Simulation summary

| formula | symmetry | method | result |
|---|---|---|---|
| Ba12BiPd6 | Im-3 | r2SCAN | energy above the convex hull 38 meV atom⁻¹; cohesive energy (E_coh) 3.24 eV atom⁻¹; DOS(E_F) 0.63 per eV per atom; unenhanced Sommerfeld coefficient γ 28.3 mJ/(mol K²); ρ_calc 5.56 g/cm^3; ΔE_f with SOC -0.529 eV atom⁻¹ |
| AgAl5 | P-1 | r2SCAN | energy above the convex hull 33 meV atom⁻¹; cohesive energy (E_coh) 3.45 eV atom⁻¹; DOS(E_F) 0.34 per eV per atom; unenhanced Sommerfeld coefficient γ 4.80 mJ/(mol K²); ρ_calc 4.15 g/cm^3 |